First-principles data

Compound & Symmetry & Method & Minimum direct band gap (evGW0) [eV] \\
\hline
In2BP3O12 & P63/m & evGW0 from r2SCAN & 7.85 \\